Calculated properties

Q: What does r²SCAN give for the lithium tungsten oxide Li2WO4 (C2)?
A: The magnetization M is 0.0 μB per atom.

Q: What does r²SCAN give for the lead sulfide PbS (C2/m)?
A: The magnetization M is 0.0 μB per atom.

Task: estimate the GGA-PBE result for CaNaSbO3 (P63).
Answer: magnetization M 0.0 μB per atom

Q: What does r²SCAN give for β1-ZnPd?
A: The magnetization M is 0.0 μB per atom.

Q: What does r²SCAN give for the lithium iron oxide LiFe3O5 (P1)?
A: The magnetization M is 0.0 μB per atom.

Task: estimate the GGA-PBEsol result for intermetallic YRh5 (P6/mmm).
Answer: magnetization M 0.0 μB per atom

Q: What does GGA-PBE give for cubic perovskite RbPbCl3 (Pm-3m)?
A: The magnetization M is 0.0 μB per atom.

Q: What does r²SCAN give for intermetallic IrBi2 (C2/m)?
A: The magnetization M is 0.0 μB per atom.

Task: estimate the r²SCAN result for the strontium manganese copper germanide SrMnCuGe2 (I-4m2) (remark: the magnetic order is undecided).
Answer: magnetization M 0.0 μB per atom

Task: estimate the r²SCAN result for the hafnium antimonide HfSb (P213).
Answer: magnetization M 0.0 μB per atom

Task: estimate the HSE result for the magnesium mercury oxide MgHgO2 (R-3m).
Answer: magnetization M 0.0 μB per atom

Q: What does r²SCAN give for NdO(OH) (P21) (remark: 4f moments left out)?
A: The magnetization M is 0.0 μB per atom.

Task: estimate the r²SCAN result for orthorhombic Cu2GeSe3 (Imm2).
Answer: magnetization M 0.0 μB per atom

Q: What does r2SCAN+D4 give for Bi2Se3 (C2/m)?
A: The magnetization M is 0.0 μB per atom.

Q: What does r2SCAN+rVV10 give for the potassium molybdenum oxide KMo4O12 (Cmm2)?
A: The magnetization M is 0.0 μB per atom.

Task: estimate the r2SCAN+rVV10 result for the sodium barium gold antimonide NaBaAu2Sb2 (P-3m1).
Answer: magnetization M 0.0 μB per atom

Q: What does r²SCAN give for the sodium strontium copper phosphide NaSrCu2P2 (P63/mmc)?
A: The magnetization M is 0.0 μB per atom.

Task: estimate the GGA-PBE result for the sodium gadolinium magnesium sulfide Na3Gd3Mg2S8 (C2/m).
Answer: magnetization M 0.0 μB per atom

Q: What does r2SCAN+rVV10 give for GdSb2O4Br (P21/c)?
A: The magnetization M is 0.0 μB per atom.

Task: estimate the BEEF-vdW result for Yb2CdPb (P4/mmm).
Answer: magnetization M 0.0 μB per atom

Task: estimate the r²SCAN result for intermetallic Mg2AuZn3 (P63/mmc).
Answer: magnetization M 0.0 μB per atom

Task: estimate the r²SCAN result for NbSiO4 (I41/amd).
Answer: magnetization M 0.0 μB per atom

Q: What does r2SCAN+rVV10 give for the magnesium indium telluride MgIn2Te4 (R-3m)?
A: The magnetization M is 0.0 μB per atom.

Task: estimate the r2SCAN+U result for the titanium tantalum molybdenum oxide TiTaMoO6 (P-31m).
Answer: magnetization M 0.0 μB per atom